We ran AMSET (on r²SCAN's bands) on KSi3As3 in Pbam, No. 55 and found that its μ_n in the cell is 55.8 cm²/(V s) and its hole mobility μ_p in the solar cell is 2.3 cm²/(V s).